Computed values

Sr2YGeSe5 in Cmc2_1
functional: r²SCAN+rVV10
first-neighbor distance r(Ge–Se): 2.38 Å
first-neighbor distance r(Y–Se): 2.74 Å
first-neighbor distance r(Sr–Se): 3.13 Å

YZn3InO6 in R3m, same cell size and shape as ScZn3InO6
functional: r2SCAN meta-GGA
remark: doubtful
static relative permittivity: 12